Within r2SCAN+U, Cs₃Mn₃O₁₆V₄ in #2 is found to have a Cs 5p electron count per atom (filled states) of 6.0, a centre of gravity of the occupied Cs 5p states with respect to the top of the valence band of -7.06 eV, a Mn 3d electron count per atom (filled states) of 4.9, a centre of gravity of the occupied Mn 3d states with respect to the top of the valence band of -3.81 eV, a V 3d electron count per atom (filled states) of 2.9 and a centre of gravity of the occupied V 3d states with respect to the top of the valence band of -4.08 eV. Within r²SCAN, Al₃Ga₈In₃ in #71 is found to have an In 5s electron count per atom (filled states) of 1.3, an occupied In 5s band center relative to the Fermi level of -4.21 eV, an In 5p electron count per atom (filled states) of 1.5, an occupied In 5p band center relative to the Fermi level of -4.30 eV, a Ga 4s electron count per atom (filled states) of 1.2 and an occupied Ga 4s band center relative to the Fermi level of -5.84 eV. Within r²SCAN, AuNbTaZn in #35 is found to have a Ta 5d electron count per atom (filled states) of 4.2, an occupied Ta 5d band center relative to the Fermi level of -1.97 eV, a Nb 4d electron count per atom (filled states) of 4.3, an occupied Nb 4d band center relative to the Fermi level of -2.03 eV, an Au 5d electron count per atom (filled states) of 9.7 and an occupied Au 5d band center relative to the Fermi level of -5.17 eV. CuPbScSe₃ in #63 was studied in r²SCAN, where its Se 4p electron count per atom (filled states) equals 4.8 and its centre of gravity of the occupied Se 4p states with respect to the top of the valence band equals -3.02 eV. Within r²SCAN, CuIr₅La₈ in #82 is found to have a La 5d electron count per atom (filled states) of 2.1, an occupied La 5d band center relative to the Fermi level of -2.50 eV, a La 4f electron count per atom (filled states) of 0.2, an occupied La 4f band center relative to the Fermi level of -2.13 eV, an Ir 5d electron count per atom (filled states) of 8.1 and an occupied Ir 5d band center relative to the Fermi level of -2.47 eV. Within r²SCAN, Ba₄F₄Fe₃S₆ in #62 is found to have a F 2p electron count per atom (filled states) of 5.8 and a centre of gravity of the occupied F 2p states with respect to the top of the valence band of -4.22 eV. CdMnIn4Se8 in P-4 was studied in r2SCAN+rVV10, where its Cd 4d electron count per atom (filled states) equals 10, its centre of gravity of the occupied Cd 4d states with respect to the top of the valence band equals -7.92 eV, its Mn 3d electron count per atom (filled states) equals 5.3, its centre of gravity of the occupied Mn 3d states with respect to the top of the valence band equals -2.49 eV, its In 5s electron count per atom (filled states) equals 1.0 and its centre of gravity of the occupied In 5s states with respect to the top of the valence band equals -5.88 eV. alpha-Cu2P2O7 in C2/c was studied in r²SCAN, where its Cu 3d electron count per atom (filled states) equals 9.2, its centre of gravity of the occupied Cu 3d states with respect to the top of the valence band equals -1.80 eV, its P 3p electron count per atom (filled states) equals 1.1, its centre of gravity of the occupied P 3p states with respect to the top of the valence band equals -6.30 eV, its O 2p electron count per atom (filled states) equals 5.1 and its centre of gravity of the occupied O 2p states with respect to the top of the valence band equals -3.92 eV. Within r²SCAN, GaPt₂Y in #194 is found to have a Ga 4p electron count per atom (filled states) of 2.2 and an occupied Ga 4p band center relative to the Fermi level of -3.71 eV. Within r²SCAN, YPd7Ga2 in I4/mmm is found to have an Y 4d electron count per atom (filled states) of 1.9, an occupied Y 4d band center relative to the Fermi level of -2.84 eV, a Pd 4d electron count per atom (filled states) of 9.3, an occupied Pd 4d band center relative to the Fermi level of -2.85 eV, a Ga 4s electron count per atom (filled states) of 1.2 and an occupied Ga 4s band center relative to the Fermi level of -7.10 eV. Within r²SCAN, Al₃CuSc₃Sn₂ in #189 is found to have a Sc 3d electron count per atom (filled states) of 1.9, an occupied Sc 3d band center relative to the Fermi level of -1.94 eV, a Cu 3d electron count per atom (filled states) of 9.7, an occupied Cu 3d band center relative to the Fermi level of -4.04 eV, an Al 3p electron count per atom (filled states) of 2.4 and an occupied Al 3p band center relative to the Fermi level of -3.66 eV. Within r2SCAN+rVV10, Sc2SnPo4 in C2/m is found to have a Po 6p electron count per atom (filled states) of 4.5 and a centre of gravity of the occupied Po 6p states with respect to the top of the valence band of -2.62 eV. Within r²SCAN, NiPt in #141 is found to have a Ni 3d electron count per atom (filled states) of 8.7, an occupied Ni 3d band center relative to the Fermi level of -2.08 eV, a Pt 5d electron count per atom (filled states) of 9.0 and an occupied Pt 5d band center relative to the Fermi level of -3.87 eV. Within r²SCAN, La₂Ru₃Sn₅ in #72 is found to have a Sn 5s electron count per atom (filled states) of 1.3, an occupied Sn 5s band center relative to the Fermi level of -7.72 eV, a Sn 5p electron count per atom (filled states) of 2.5 and an occupied Sn 5p band center relative to the Fermi level of -3.03 eV. Within r2SCAN+rVV10, C₇H₁₁ClN₂O₂S in #2 is found to have a C 2p electron count per atom (filled states) of 2.6, a centre of gravity of the occupied C 2p states with respect to the top of the valence band of -5.49 eV, a H 1s electron count per atom (filled states) of 0.6, a centre of gravity of the occupied H 1s states with respect to the top of the valence band of -5.39 eV, an O 2p electron count per atom (filled states) of 4.0 and a centre of gravity of the occupied O 2p states with respect to the top of the valence band of -4.90 eV. Within r2SCAN+rVV10, BaPtSr₃ in #31 is found to have a Ba 5p electron count per atom (filled states) of 6.0, an occupied Ba 5p band center relative to the Fermi level of -14.56 eV, a Pt 5d electron count per atom (filled states) of 9.6 and an occupied Pt 5d band center relative to the Fermi level of -3.14 eV. K₂LaP₂S₇ in #14 was studied in r2SCAN+rVV10, where its S 3p electron count per atom (filled states) equals 4.7 and its centre of gravity of the occupied S 3p states with respect to the top of the valence band equals -2.04 eV. Within r2SCAN+rVV10, Cs2Pd2RhS4 in Fmmm is found to have a Cs 5p electron count per atom (filled states) of 6.0, a centre of gravity of the occupied Cs 5p states with respect to the top of the valence band of -9.10 eV, a Pd 4d electron count per atom (filled states) of 8.9, a centre of gravity of the occupied Pd 4d states with respect to the top of the valence band of -3.34 eV, a Rh 4d electron count per atom (filled states) of 8.0 and a centre of gravity of the occupied Rh 4d states with respect to the top of the valence band of -2.60 eV. Within r²SCAN, Bi₂CdO₆Pb in #146 is found to have a Bi 6p electron count per atom (filled states) of 1.4, a centre of gravity of the occupied Bi 6p states with respect to the top of the valence band of -3.32 eV, a Cd 4d electron count per atom (filled states) of 9.9, a centre of gravity of the occupied Cd 4d states with respect to the top of the valence band of -6.57 eV, an O 2p electron count per atom (filled states) of 5.0 and a centre of gravity of the occupied O 2p states with respect to the top of the valence band of -2.31 eV. Within r²SCAN, CLa₂Si in #1 is found to have a La 5d electron count per atom (filled states) of 2.0, an occupied La 5d band center relative to the Fermi level of -2.17 eV, a La 4f electron count per atom (filled states) of 0.2, an occupied La 4f band center relative to the Fermi level of -1.45 eV, a Si 3p electron count per atom (filled states) of 3.0 and an occupied Si 3p band center relative to the Fermi level of -1.40 eV. Within r2SCAN+rVV10, I₃K₃O₂Rb₄ in #71 is found to have a Rb 4p electron count per atom (filled states) of 6.0, a centre of gravity of the occupied Rb 4p states with respect to the top of the valence band of -11.79 eV, a K 3p electron count per atom (filled states) of 6.0, a centre of gravity of the occupied K 3p states with respect to the top of the valence band of -14.32 eV, an O 2p electron count per atom (filled states) of 5.4 and a centre of gravity of the occupied O 2p states with respect to the top of the valence band of -0.60 eV. Within r²SCAN, FNa₅O₁₆Si₄Tb₄ in #82 is found to have a Tb 5d electron count per atom (filled states) of 1.2, a centre of gravity of the occupied Tb 5d states with respect to the top of the valence band of -2.72 eV, a Si 3p electron count per atom (filled states) of 0.9, a centre of gravity of the occupied Si 3p states with respect to the top of the valence band of -3.54 eV, an O 2p electron count per atom (filled states) of 5.1 and a centre of gravity of the occupied O 2p states with respect to the top of the valence band of -1.94 eV. C₁₈H₁₃BF₂N₂O₃ in #2 was studied in r2SCAN+rVV10, where its O 2p electron count per atom (filled states) equals 4.4, its centre of gravity of the occupied O 2p states with respect to the top of the valence band equals -3.66 eV, its N 2p electron count per atom (filled states) equals 3.5, its centre of gravity of the occupied N 2p states with respect to the top of the valence band equals -5.57 eV, its F 2p electron count per atom (filled states) equals 5.5 and its centre of gravity of the occupied F 2p states with respect to the top of the valence band equals -4.72 eV. Within r²SCAN, Ba₂Cu₁₅Pd₂ in #166 is found to have a Ba 5p electron count per atom (filled states) of 6.0, an occupied Ba 5p band center relative to the Fermi level of -13.21 eV, a Pd 4d electron count per atom (filled states) of 9.5, an occupied Pd 4d band center relative to the Fermi level of -2.87 eV, a Cu 3d electron count per atom (filled states) of 9.8 and an occupied Cu 3d band center relative to the Fermi level of -2.90 eV.